DFT results

Compound & Space group & Functional & Colour CIELAB (L*) & Colour CIELAB (a*) & Colour CIELAB (b*) & Colour CIELAB (C*) \\
\hline
Sr$_3$Pd$_2$Zn$_2$P$_4$ & P$\bar{3}$m1, No. 164 & DFT-r2SCAN & 63 & 1 & 1 & 2 \\
Ni$_3$Cu & I4/mmm, No. 139 & DFT-r2SCAN & 85 & 2 & 3 & 3 \\
La$_2$Au$_5$Al$_8$Si$_2$ & Cmmm, No. 65 & DFT-r2SCAN & 71 & 6 & 0.00 & 6 \\
HfVRh$_4$Zn$_2$ & P4/mmm, No. 123 & DFT-r2SCAN & 76 & 2 & -6 & 7 \\
Ta2PtSe6 & C2/m & r²SCAN+rVV10 & 65 & 0.00 & -1 & 1 \\
SrPd$_4$Au$_8$ & I4/mmm, No. 139 & DFT-r2SCAN & 77 & 0.00 & 3 & 3 \\
Pt$_2$InSn & P$\bar{6}$m2, No. 187 & DFT-r2SCAN & 80 & 6 & 9 & 11 \\
MgAg4Zn3 & P4/mmm & DFT-r2SCAN & 82 & 11 & 1 & 11 \\
BaRh$_5$Sb$_3$ & Cmcm, No. 63 & DFT-r2SCAN & 78 & 3 & 2 & 4 \\
MgMnCu$_4$ & F$\bar{4}$3m, No. 216 & DFT-r2SCAN & 84 & 4 & 1 & 4 \\
BaMg$_2$Ag$_2$ & I4/mmm, No. 139 & DFT-r2SCAN & 88 & -2 & 4 & 4 \\
NiGa3 & Cmcm & DFT-r2SCAN & 85 & 0.00 & 1 & 1 \\
AcAsO & Cmcm, No. 63 & DFT-r2SCAN & 48 & 22 & -11 & 25 \\
Sc4GeTe4 & C2/m & r²SCAN+rVV10 & 70 & 2 & 2 & 3 \\
ZrPd$_7$Ge$_2$ & I4/mmm, No. 139 & DFT-r2SCAN & 82 & -3 & 2 & 4 \\
Ta$_5$Co & Cmmm, No. 65 & DFT-r2SCAN & 80 & 1 & 2 & 2 \\
SrCaCuSe$_3$ & Cmcm, No. 63 & r²SCAN+rVV10 & 39 & -6 & -13 & 14 \\
LaYPtAg & F$\bar{4}$3m, No. 216 & DFT-r2SCAN & 67 & 4 & -9 & 10 \\
Ba$_5$InBr$_5$ & C2/m, No. 12 & r²SCAN+rVV10 & 49 & 4 & 8 & 9 \\
ScTiAl$_4$ & F$\bar{4}$3m, No. 216 & DFT-r2SCAN & 82 & -2 & 6 & 6 \\
La3FeBi & R3m & r²SCAN+rVV10 & 74 & 2 & -1 & 2 \\
Y$_2$PdCuGa$_4$ & Amm2, No. 38 & DFT-r2SCAN & 78 & 2 & 3 & 4 \\
Sr$_2$Pt$_3$Ga$_5$ & Ibam, No. 72 & DFT-r2SCAN & 79 & 2 & 9 & 9 \\
V5Si & Cmmm & DFT-r2SCAN & 77 & 1 & -2 & 3 \\